Computed values

DFT (r2SCAN) predicts that Sc3Ga2Al (P4/mmm) has a reflectance at a wavelength of 450 nm of 57 %, a reflectance at a wavelength of 550 nm of 59 %, a reflectance at a wavelength of 633 nm of 60 % and a reflectance at a wavelength of 650 nm of 60 %.

DFT (LDA) gives orthorhombic KAuSe (No. 63) (remark: doubtful: it relaxed to a cell whose proportions differ from the given one's by over 8%) a theoretical band gap of 1.6 eV.